trigonal MoTa$_2$Se$_3$Te$_3$ (space group P3m1, trigonal); r2SCAN+rVV10; density of states within about 0.2 eV of the Fermi level: 0.530 states/eV per atom
tetragonal Mn$_2$P (space group I4/mcm, tetragonal); LDA; density of states within about 0.2 eV of the Fermi level: 1.155 states/eV per atom
orthorhombic LaInSiSn (space group Pmmm, orthorhombic); r2SCAN; density of states within about 0.2 eV of the Fermi level: 0.479 states/eV per atom; mean Fermi velocity: 7.462 10⁵ m/s; Drude plasma energy (mean over directions): 6.868 eV; resistivity times mean free path, ρλ (mean over directions): 10.64 10⁻¹⁶ Ω m²
orthorhombic FePd$_2$Se$_2$ (space group Ibam, orthorhombic); HSE06; density of states within about 0.2 eV of the Fermi level: 0.321 states/eV per atom; spin polarisation near the Fermi level: 19.95 %; largest spin moment on one atom: 2.845 μB
Ru2Cu (space group I4/mmm), on the lattice of Ru2Pt; r2SCAN+SOC; density of states within about 0.2 eV of the Fermi level: 0.887 states/eV per atom; mean Fermi velocity: 4.804 10⁵ m/s
rhombohedral Ca$_2$TiRh$_3$ (space group R$\bar{3}$m, rhombohedral), +3.6% (11$\bar{2}$0) biaxial strain, out-of-plane dimension fixed; PBEsol; density of states within about 0.2 eV of the Fermi level: 0.891 states/eV per atom; energy relative to the unstrained cell: 34.56 meV/atom; mean in-plane stress, positive in tension: 8.306 GPa
monoclinic GaSc$_2$BP$_4$ (space group Pm, monoclinic); PBEsol; density of states within about 0.2 eV of the Fermi level: 0.239 states/eV per atom; shear modulus (Hill average): 46.08 GPa; Young's modulus (Hill average): 117.0 GPa; Poisson's ratio (Hill average): 0.270; longitudinal speed of sound in a polycrystal: 6.300 km/s; transverse speed of sound in a polycrystal: 3.538 km/s
tetragonal Cu$_2$OSe (space group I$\bar{4}$2d, tetragonal); LDA; density of states within about 0.2 eV of the Fermi level: 0.881 states/eV per atom
hexagonal ZrAg$_3$ (space group P6$_3$/mmc, hexagonal); r2SCAN+SOC; density of states within about 0.2 eV of the Fermi level: 0.797 states/eV per atom
trigonal Hg$_2$Al$_3$ (space group P$\bar{3}$m1, trigonal); PBEsol; density of states within about 0.2 eV of the Fermi level: 0.359 states/eV per atom
Sr4Sb2N (space group I4/mmm); SCAN+rVV10; density of states within about 0.2 eV of the Fermi level: 0.599 states/eV per atom
tetragonal Lu$_4$N$_3$ (space group I4/mmm, tetragonal); PBEsol; density of states within about 0.2 eV of the Fermi level: 0.278 states/eV per atom; shear modulus (Hill average): 114.4 GPa; Young's modulus (Hill average): 273.3 GPa; elastic constant C11: 317.1 GPa; elastic constant C12: 66.98 GPa; elastic constant C13: 67.48 GPa
Nb3Mo5 (space group Im-3m); LDA (VWN); density of states within about 0.2 eV of the Fermi level: 0.511 states/eV per atom
tetragonal ZrCdMg$_2$ (space group P4/mmm, tetragonal); LDA; density of states within about 0.2 eV of the Fermi level: 0.786 states/eV per atom; mean Fermi velocity: 3.711 10⁵ m/s
orthorhombic HfNi (space group Cmcm, orthorhombic), in the unit cell of HfPd; HSE06; density of states within about 0.2 eV of the Fermi level: 0.505 states/eV per atom; mean Fermi velocity: 3.784 10⁵ m/s
ScGaAl2As4 (space group C2/m); OFR2; density of states within about 0.2 eV of the Fermi level: 0.315 states/eV per atom
tetragonal CuTiP$_2$ (space group P4/nmm, tetragonal); HSE06 (remark: doubtful: the average over energy may be far from the value at the Fermi level itself, and can even change the other way); density of states within about 0.2 eV of the Fermi level: 0.266 states/eV per atom
orthorhombic ReRh$_2$ (space group Immm, orthorhombic); HSE06; density of states within about 0.2 eV of the Fermi level: 0.557 states/eV per atom; mean Fermi velocity: 6.659 10⁵ m/s; shear modulus (Hill average): 199.7 GPa; Young's modulus (Hill average): 503.0 GPa; Poisson's ratio (Hill average): 0.260; longitudinal speed of sound in a polycrystal: 6.231 km/s
tetragonal BaMg$_4$Sn$_2$Si (space group P4/mmm, tetragonal); SCAN+rVV10; density of states within about 0.2 eV of the Fermi level: 0.178 states/eV per atom
Hf2S (space group P63/mmc); rSCAN (remark: doubtful); density of states within about 0.2 eV of the Fermi level: 0.422 states/eV per atom
LaAu2Zn2 (space group I4/mmm), +0.5% uniaxial strain along [001]; HSE06; density of states within about 0.2 eV of the Fermi level: 0.487 states/eV per atom
tetragonal InNbPt$_2$ (space group P4/mmm, tetragonal); r2SCAN; density of states within about 0.2 eV of the Fermi level: 0.666 states/eV per atom
tetragonal Zr$_2$PdZn$_3$In$_2$ (space group P$\bar{4}$m2, tetragonal); HSE06; density of states within about 0.2 eV of the Fermi level: 0.334 states/eV per atom
tetragonal LaRh$_2$Si$_2$N (100) (space group I4/mmm, tetragonal), d$_{slab}$ = 8.0 Å; r2SCAN; density of states within about 0.2 eV of the Fermi level: 0.400 states/eV per atom
Gd2Rh3Al (space group R-3m); PBEsol+U+SOC; density of states within about 0.2 eV of the Fermi level: 0.439 states/eV per atom; largest spin moment on one atom: 6.895 μB; largest orbital moment on one atom, in size: 0.009 μB
tetragonal ordered HfTa$_{0.5}$Nb$_{0.5}$Ge (space group P$\bar{4}$m2, tetragonal); rev-vdW-DF2; density of states within about 0.2 eV of the Fermi level: 0.363 states/eV per atom
rhombohedral Au$_5$Pb (space group R32, rhombohedral); PBEsol; density of states within about 0.2 eV of the Fermi level: 0.283 states/eV per atom
TaIrCu4 (space group F-43m); PBEsol; density of states within about 0.2 eV of the Fermi level: 0.249 states/eV per atom; shear modulus (Hill average): 101.1 GPa; Young's modulus (Hill average): 265.6 GPa; elastic constant C11: 389.6 GPa; elastic constant C12: 161.8 GPa; elastic constant C44: 93.30 GPa
tetragonal Pu$_2$Pt$_2$Pb (space group P4/mbm, tetragonal); PBEsol; density of states within about 0.2 eV of the Fermi level: 3.096 states/eV per atom; spin polarisation near the Fermi level: 87.32 %; shear modulus (Hill average): 36.83 GPa; Young's modulus (Hill average): 99.54 GPa; elastic constant C11: 152.8 GPa; elastic constant C12: 90.12 GPa
Y2Ni6B (space group Fm-3m), (111) surface, 13.4 Å film; HSE06 (remark: doubtful: the average over energy may be far from the value at the Fermi level itself, and can even change the other way); density of states within about 0.2 eV of the Fermi level: 0.403 states/eV per atom
Al3InSe4 (space group Pm-3m), -0.8% uniaxial strain along [110]; HSE06 (remark: doubtful); density of states within about 0.2 eV of the Fermi level: 0.349 states/eV per atom
cubic AgRu$_7$ (space group Fm$\bar{3}$m, cubic); LDA (remark: doubtful); density of states within about 0.2 eV of the Fermi level: 1.262 states/eV per atom